Computed values

According to DFT-r2SCAN, Rb₃TlIn₂O₆ in #12 (absolute temperature 600 K) has a lattice thermal conductivity of 2.3 W/(m K), an isotopically pure lattice thermal conductivity of 2.3 W/(m K), a lattice thermal conductivity in 100 nm grains of 1.9 W/(m K), a lattice thermal diffusivity of 0.90 mm²/s, an isochoric heat capacity of 2.51 MJ/(m³ K) and a heat capacity weighted anharmonic linewidth percent of frequency of 6.4.

According to DFT-r2SCAN, LaCu4As3 in P4/mmm has an interband ε2 (3 eV) of 11 and an interband ε2 (5 eV) of 8.8.

According to DFT-r2SCAN, rubidium calcium carbonate fluoride in #189 has an energy above hull of 0.0 meV/atom, a cohesive energy of 5.46 eV/atom and a density of 3.16 g/cm³.

As measured, SrHfO3 (Pnma) has a static permittivity of 31 (ceramic, at 1 MHz). According to DFT-PBEsol, strontium hafnate in #63 has a static dielectric constant of 24.6.

At the r2SCAN+rVV10 level, orthorhombic BaZnF₄ (010) with a cubic BaO (100) overlayer shows a work of separation of 0.480 J/m², a shortest distance across of 2.54 Å and an interface dipole of -0.671 eV.

At the r2SCAN+U level, Ba₃Sn₂VO₉ in #12 shows a shear modulus of 103 GPa, a Young's modulus of 255 GPa, a Poisson ratio of 0.23, a density of 6.91 g/cm³, a hydrostatic bulk modulus of 160 GPa and a universal anisotropy index of 0.02.

According to HSE06+SOC, Ag₂In₂TeSe₃ in #5 has a undoped Seebeck coefficient (best conducting, 600 K) of -502 μV/K, a undoped Seebeck coefficient (best conducting, 900 K) of -347 μV/K, a undoped Seebeck coefficient (second, 600 K) of -554 μV/K, a undoped Seebeck coefficient (second, 900 K) of -376 μV/K, a undoped Seebeck coefficient (third, 600 K) of -563 μV/K and a undoped Seebeck coefficient (third, 900 K) of -380 μV/K.

According to PBEsol+SOC, LaNiO₆I in #149 has a net magnetic moment of 0.22 μB per atom.

At the r2SCAN+SOC level, α-lead dioxide in #60 (remark: The undoped crystal's own electrons and holes change the coefficient by 10 μV/K or more up to 10²¹ per cm³ at 300 K, up to 10²¹ at 600 K and up to 10²¹ at 900 K, and the second set's often at heavier doping and lower temperature too. Those values, of which some even have their sign reversed, hang on the overlap, and on giving electrons and holes the same relaxation time. r2SCAN can close a real gap) shows a undoped Seebeck coefficient (c, 300 K) of -85 μV/K, a undoped Seebeck coefficient (c, 600 K) of -72 μV/K and a undoped Seebeck coefficient (c, 900 K) of -71 μV/K.

According to PET-OMat-S (machine-learned potential), Ta₇Ru in #229 has a formation energy of -0.12 eV per atom.

At the DFT-r2SCAN level, BaLu₂O₄ in #227 shows a highest phonon frequency of 593 cm-1, a mean phonon frequency of 273 cm-1, a Debye temperature of the mean phonon frequency of 523 K, a widest phonon gap of 42 cm-1, a zero point energy of 50.7 meV/atom and an isochoric specific heat at 298 K of 0.267 J/(g K).

At the DFT-r2SCAN level, AgMg₂GaS₄ in #121 shows an electron density of states mass of 0.25 m_e, an effective density of conduction states at 300 K of 3.1e+18 per cm³, a distance to the next conduction band of 0.90 eV, a hole mass of 2.9 m_e, a hole density of states mass of 6.8 m_e and an effective density of valence states at 300 K of 4.5e+20 per cm³.